tetragonal BaIr$_{2}$GaB (space group I4mm, tetragonal) was studied in DFT-r2SCAN, where its single-crystal elastic constant C11 equals 209 GPa, its single-crystal elastic constant C12 equals 58.4 GPa, its single-crystal elastic constant C13 equals 44.8 GPa, its single-crystal elastic constant C33 equals 89.7 GPa, its single-crystal elastic constant C44 equals 33.3 GPa and its single-crystal elastic constant C66 equals 87.2 GPa.
hexagonal Y$_{3}$PtIn$_{5}$ (space group P$\bar{6}$2m, hexagonal) was studied in DFT-r2SCAN, where its single-crystal elastic constant C11 equals 133 GPa, its single-crystal elastic constant C12 equals 48.2 GPa, its single-crystal elastic constant C13 equals 53.1 GPa, its single-crystal elastic constant C33 equals 130 GPa and its single-crystal elastic constant C44 equals 63.7 GPa.
Within DFT-r2SCAN, rhombohedral BaIr$_{2}$PdGa$_{4}$ (space group R$\bar{3}$m, rhombohedral) is found to have a single-crystal elastic constant C11 of 197 GPa, a single-crystal elastic constant C12 of 83.1 GPa, a single-crystal elastic constant C13 of 51.0 GPa, a single-crystal elastic constant C33 of 122 GPa, a single-crystal elastic constant C44 of 44.2 GPa and a single-crystal elastic constant C14 of -20.1 GPa.
triclinic C$_{12}$H$_{12}$AgK$_{5}$N$_{2}$O$_{22}$S$_{4}$ (space group P$\bar{1}$, triclinic) was studied in r2SCAN+rVV10, where its single-crystal elastic constant C11 equals 41.5 GPa, its single-crystal elastic constant C12 equals 18.2 GPa, its single-crystal elastic constant C13 equals 15.4 GPa, its single-crystal elastic constant C22 equals 54.8 GPa, its single-crystal elastic constant C23 equals 28.4 GPa and its single-crystal elastic constant C33 equals 61.3 GPa.
LiCrGe2O6 (space group C2/c) was studied in r2SCAN+U, where its single-crystal elastic constant C44 equals 59.5 GPa, its single-crystal elastic constant C55 equals 73.6 GPa, its single-crystal elastic constant C66 equals 77.3 GPa, its single-crystal elastic constant C15 equals 20.0 GPa, its single-crystal elastic constant C25 equals -5.9 GPa and its single-crystal elastic constant C35 equals -2.4 GPa.
Within DFT-r2SCAN, orthorhombic Sr2DyCu2GaO7 (space group Ima2, orthorhombic) is found to have a single-crystal elastic constant C44 of 71.2 GPa, a single-crystal elastic constant C55 of 50.8 GPa and a single-crystal elastic constant C66 of 54.0 GPa.
Within DFT-r2SCAN, orthorhombic LaMn$_{2}$PN (space group Cmcm, orthorhombic) is found to have a single-crystal elastic constant C44 of 77.2 GPa, a single-crystal elastic constant C55 of 88.6 GPa and a single-crystal elastic constant C66 of 85.7 GPa.
Within DFT-r2SCAN, monoclinic Sc$_{2}$GeO$_{5}$ (space group C2/c, monoclinic) is found to have a single-crystal elastic constant C11 of 243 GPa, a single-crystal elastic constant C12 of 106 GPa, a single-crystal elastic constant C13 of 109 GPa, a single-crystal elastic constant C22 of 217 GPa, a single-crystal elastic constant C23 of 60.2 GPa and a single-crystal elastic constant C33 of 179 GPa.